We ran PET-OMat-S (machine-learned potential) on WSiC2 (space group P3m1, #156) and found that its cell volume is 93.35 Å³, its number of formula units Z is 2 and its volume per atom is 11.67 Å³. When the nickel zirconium oxide Ni3ZrO5 (space group P2_1/c, #14) is calculated with r2SCAN+U, the cell volume (72 atoms) is 753.8 Å³. When the nickel aluminum germanide NiAlGe (space group F-43m, #216) is calculated with N12, the cell volume (12 atoms) is 171.1 Å³. We ran DFT-r2SCAN on the magnesium platinum gallium germanide Mg4Pt2GaGe (space group P4/mmm, #123) and found that its cell volume is 132.2 Å³ and its number of atoms in the cell is 8.